Computed values

1. CuAu-ordered Ga2SbAs (P-4m2), Te on As's site: a hydrogen-like model (on r2SCAN+rVV10's band mass) (remark: a hydrogen-like estimate) donor ionisation energy EC − ED calculated with HSE06 0.00 eV, ionisation energy of the defect's deepest level with respect to the nearer band edge (HSE06) 0.00 eV
2. ZrOS (P213), N on O's site: the study of a defect in HSE06 (with r2SCAN's lattice and size correction) donor ionisation energy EC − ED calculated with HSE06 2.56 eV, HSE06 defect acceptor level above the VBM 1.00 eV, ionisation energy of the defect's deepest level with respect to the nearer band edge (HSE06) 1.00 eV